Computed values

| Formula | Symmetry | Case | Functional | Result |
|---|---|---|---|---|
| monoclinic hafnium molybdate(001) surface | C2/c | O-terminated, with O and O beneath, from the bulk band edges | r2SCAN | surface electron affinity χ 5.11 eV |
| Mg<sub>8</sub>Au<sub>2</sub>Ge | Immm | - | r2SCAN | ⟨V<sub>Bader</sub>⟩(Mg) 7.3 Å3; ⟨V<sub>Bader</sub>⟩(Au) 54.2 Å3; ⟨V<sub>Bader</sub>⟩(Ge) 47.1 Å3 |
| Hf2CoSi2 | C2/m | (10-1) surface | r2SCAN | electron work function 4.06 eV |
| ZrTaC | P3m1 | - | r2SCAN | number of electrons in occupied 4d states per Zr atom 2.9; occupied Zr 4d band centre relative to E<sub>F</sub> -2.30 eV; number of electrons in occupied 5d states per Ta atom 3.8; occupied Ta 5d band centre relative to E<sub>F</sub> -2.56 eV; number of electrons in occupied 2p states per C atom 3.3; occupied C 2p band centre relative to E<sub>F</sub> -3.94 eV |
| Hf<sub>2</sub>Zn | I4/mmm | - | r2SCAN | calculated band-gap energy 0.00 eV |
| Sr4O(SeO3)Se2 | Pm | interstitial H, in the growth that favours it most | r2SCAN with HSE06 band edges | formation energy ΔE<sub>f</sub> with the Fermi level at the center of the bandgap 0.43 eV |
| ZrNiPdZn | F-43m | - | r2SCAN | CIELAB lightness 73; CIELAB a* (+ red, − green) -7; b* value 1; chroma C* 7 |
| Ba<sub>3</sub>ScTe<sub>5</sub>(10-10) surface | P6<sub>3</sub>/mcm | Ba-terminated, with Te beneath | r2SCAN+rVV10 | surface energy per unit area 0.50 J/m2 |